Compound	Space group	Case	Theory	Result	experiment
Pt₄Th₃Sb₄	#121	-	r2SCAN+rVV10	density 10.86 g/cm³; energy above competing phases 232 meV/atom; cohesive energy 5.95 eV/atom	-
Fe₂BiKO₅	#146	-	r2SCAN+U	magnetic moment 0.00 μB/atom	-
GaInTl₂Se₄	#121	-	PET-MAD-S 1.6 (machine-learned potential)	formation energy -0.69 eV/atom	-
zincblende zinc monosulfide	-	-	r2SCAN meta-GGA	calculated smallest direct gap 2.719 eV	band gap = 3.6 eV (sphalerite)
KRb₃Br₄	#221	-	PET-OMAD-S (machine-learned potential)	volume 39.0 Å³/atom	-
ThCr2Si2-type Co₂LaSi₂	-	(001) slab	RPBE	adsorption energy of H by RPBE -0.23 eV; adsorption energy of N by RPBE -0.46 eV; adsorption energy of H less that of N by RPBE 0.23 eV	-
H|Ge1Si1|Cl at −3% strain with 3.3×10¹² electrons per cm²	-	-	VASP (PBE, rigid bands)	Stark shift of the gap 44 meV; gate voltage 1.69 V; capacitance-equivalent thickness 1.82 nm	-
Ag₂Ti₂O	#164	-	r2SCAN meta-GGA	density 7.60 g/cm³; cohesive energy 4.60 eV/atom; states at Fermi level 0.586 per eV per atom	-
BiLaNa₂S₄	#119	-	rev-vdW-DF2	magnetic moment 0.00 μB/atom	-
ZrN (zirconium(III) nitride)	#194	-	DFT (PBE)	density of states within about 0.4 eV of the Fermi level 0.275 states/eV per atom	-
AlN (aluminium nitride)	-	(101̄0) slab, 8.1 Å slab	PBE+D3(BJ)	calculated band gap 2.56 eV	bulk AlN (2H wurtzite, P63mc): band gap = 6.3 eV (direct)
Mn₂NaRbP₂	#99	-	r2SCAN meta-GGA	magnetic moment 0.00 μB/atom	-
BaHf2Se4	P2/m	-	r2SCAN+rVV10, from the optical spectrum	plasma energy of the free electrons 3.71 eV	-
BaAu2Se2	Fmmm	-	HSE06 hybrid DFT	calculated least direct gap 1.55 eV	-
PtMgBa	#62	-	r2SCAN meta-GGA	density 7.37 g/cm³; cohesive energy 3.86 eV/atom; states at Fermi level 0.35 per eV per atom	-
MgB₂SnO₆	#148	-	DFT (PBEsol)	lowest optical phonon at the zone centre (negative if imaginary) 206.8 cm⁻¹; mean lattice thermal conductivity at 300 K 14.49 W/(m K); lattice thermal conductivity across the c axis at 300 K 16.01 W/(m K); lattice thermal conductivity along the c axis at 300 K 11.46 W/(m K); mean lattice thermal conductivity at 300 K with a single isotope of each element 15.10 W/(m K)	-
Fe Σ5(310) STGB with B–Y co-segregation	-	-	our DFT code (PBE)	boundary energy -1.26 J/m²; segregation energy -2.21 eV per solute; boundary expansion 1.25 Å	-
hexagonal zinc telluride	#186	at a pressure of 4.5 GPa	GLLB-SC	electron effective mass 0.20 m_e	ZnTe (cubic (Td), F-43m) at ambient pressure: electron mass = 0.12 m_e (single crystal)
B2 NiAl	Pm-3m	at 2.5 GPa	DFT (PBEsol)	density of states within about 0.2 eV of the Fermi level 0.408 states/eV per atom; mean Fermi velocity 7.407 10⁵ m/s; shear modulus (Hill average) 81.53 GPa; Young's modulus (Hill average) 213.2 GPa; elastic constant C11 235.3 GPa; elastic constant C12 159.3 GPa	NiAl (B2, Pm-3m) at ambient pressure: shear modulus = 71.5 GPa (298 K), Young's modulus = 206 GPa, C12 = 143 GPa (single crystal, 298 K); NiAl (Pm-3m) at ambient pressure: C11 = 204.6 GPa (single crystal)
rock-salt MgSe	Fm-3m	-	PET-OMAD-S (machine-learned potential)	volume 20.2 Å³/atom	-
CsSbB6O12	R3	-	HSE06 hybrid DFT	calculated least direct gap 6.84 eV	-
CsKLaTaO5	P4/nmm	-	r2SCAN meta-GGA	volume 17.8 Å³/atom	-
Sr₂Ta₂O₇ (strontium pyrotantalate)	#36	-	r2SCAN meta-GGA	magnetic moment 0.00 μB/atom	-
Ti2PtAl	P3m1	-	PBE+rVV10L	density of states within about 0.2 eV of the Fermi level 0.771 states/eV per atom; mean Fermi velocity 2.476 10⁵ m/s	-